Simulation summary

compound	space group	system	method	remark	result
MoPZr	P-62m	-	r²SCAN	-	magnetic moment per atom 0.00 μB/atom
Gd6MgSi2S14	P3	-	r²SCAN	-	effective density of states in the valence band at 300 K 6.2e+19 cm^-3; energy separation to the next valence band of the same spin 0.01 eV; absolute energy difference between the majority- and minority-spin VBMs 0.00 eV
B1 HoAs(100) on top of h-YInO3(10-10)	-	-	r2SCAN+rVV10 with HSE06 band edges	this method failed a lab check: a barrier's change between two metals on one substrate; 4f levels left out	Schottky barrier Φ_n 0.20 eV; Schottky barrier Φ_p 3.38 eV
GaN	-	P migration by the interstitial mechanism, wurtzite, charge +3	RPA+ on r2SCAN's orbitals	this method missed its lab check	migration energy within the (0 0 1) plane 1.11 eV
cubic K2O3Sn2 (211)	-	top layer KSn (out of KSnO), then 2 O, from the bulk band edges	r²SCAN	-	surface EA 1.89 eV
Be2Se3Zn	Imm2	temperature: 300	Boltzmann equation in r2SCAN	-	average lattice thermal conductivity at 300 K from the Boltzmann transport equation with r2SCAN 23.89 W m-1 K-1; lattice thermal conductivity along the least conductive direction at 300 K (r2SCAN) 20.9 W m-1 K-1; κ_L,max/κ_L,min at 300 K (r2SCAN, BTE) 1.37; mean ratio of phonon line width to phonon frequency at 300 K (DFT-BTE, r2SCAN) 0.54 %; off-diagonal fraction κ_OD/κ_L at 300 K (BTE, r2SCAN) 0.52 %
Mg2CdSe3	Cc	interstitial Cl	r2SCAN+rVV10, against HSE06's band edges	-	defect donor level below the conduction band edge 1.54 eV; acceptor charge transition level referenced to the VBM 1.35 eV; trap depth of the deepest defect level, relative to the nearest band edge 1.35 eV
Br6ScSnTl	P312	+0.75% uniaxial strain along [1-100]	r²SCAN	-	strain-induced change in total energy 0.060 meV atom⁻¹; longitudinal stress in uniaxial tension (+) or compression (−) 0.073 GPa
EuGeKS4	P21	-	r2SCAN+rVV10	-	intraband plasma frequency 0.65 eV; √⟨v_F²⟩ 1.05 ×10⁵ m/s; resistivity–mean free path product (ρλ) 161 ×10⁻¹⁶ Ω m²; plasma frequency along the direction where it is lowest 0.26 eV; max. plasma freq. 1.04 eV; ρλ product along the best axis 78.7 ×10⁻¹⁶ Ω m²
InS3Sm	Pmc21	-	HSE06+D3	4f moments left out	magnetic moment per atom 0.00 μB/atom
K2PtSb2 (100)	Cmcm	13.8 Å film	r²SCAN	doubtful: the cells may differ in a second way, such as a distortion that only some of them made, so their differences needn't come from the stated change	calculated electronic band gap 0.69 eV
Ag14Mg2Te9	P-1	-	r2SCAN+rVV10	-	hole effective mass at 15° from the normal to the ac plane 0.27 m₀; effective mass of holes at 20° to the a-axis 0.39 m₀; hole band mass in a direction inclined at 20° to [001] 1.2 m₀
C6H8BKN4	Cmc21	-	r2SCAN+rVV10	-	average volume of potassium atoms by Bader partitioning 19.6 Å3; average volume of boron atoms by Bader partitioning 2.4 Å3; average volume of carbon atoms by Bader partitioning 11.6 Å3; average volume of nitrogen atoms by Bader partitioning 12.9 Å3; average volume of hydrogen atoms by Bader partitioning 7.7 Å3
Sr3LaMn2Ti2O12	R-3m	-	r2SCAN+U	-	basal-plane hole effective mass 1.2 m₀; effective mass of holes in the c direction 1.2 m₀
Cs2Gd6N2Te7	C2/m	-	r2SCAN+rVV10	-	average phonon frequency of the Cs atoms 51 1/cm; average phonon frequency of the Gd atoms 110 1/cm; average phonon frequency of the N atoms 434 1/cm; average phonon frequency of the Te atoms 95 1/cm
InGa2AsSb2	P3m1	-3.6% biaxial strain in the (0001) plane, other dimensions held	r²SCAN	-	mean nearest-neighbor separation 2.565 Å; min. As–1NN distance 2.516 Å; d_max from As to its first coordination shell 2.599 Å
ordered AgIn0.5Al0.5	Pmm2	-	r²SCAN	-	intraband plasma frequency 7.22 eV; √⟨v_F²⟩ 11.8 ×10⁵ m/s; resistivity–mean free path product (ρλ) 11.8 ×10⁻¹⁶ Ω m²; plasma frequency along the direction where it is lowest 6.28 eV; max. plasma freq. 7.67 eV; ρλ product along the best axis 10.6 ×10⁻¹⁶ Ω m²
ordered Hf0.5Zr0.5SiO4	I-4	+1.2% biaxial strain in the (001) plane	optPBE-vdW	-	average volume per atom 10.2 A^3/atom
BiCsF6	R-3	-	r²SCAN	-	ratio of bulk modulus to shear modulus 2.11; longitudinal speed of sound 2.14 km s⁻¹; v_t 1.15 km s⁻¹; mean sound velocity v_m 1.29 km s⁻¹; T_D 144 K; minimum lattice contribution to the thermal conductivity 0.35 W m-1 K-1
PdSZr3	Cmcm	-	r²SCAN	-	elastic tensor component C11 190 GPa; elastic tensor component C12 117 GPa; elastic tensor component C13 94.8 GPa; elastic tensor component C22 173 GPa; elastic tensor component C23 97.1 GPa; elastic tensor component C33 241 GPa
Br2CeGdSi2	P3m1	-	r2SCAN+rVV10	-	calculated electronic band gap 0.00 eV
Cs2H6MnRh	P-3m1	-	HSE	-	calculated bandgap E_g for a single spin orientation 3.61 eV
Au6BaGe3	R3	-	r²SCAN	-	calculated E_gap with SO coupling 0.00 eV
EuNa10Sn12	I-43m	-	r2SCAN and PBEsol+U	signs depend on the cell's orientation	piezoelectric matrix element e14 (stress-charge form) -0.16 C/m²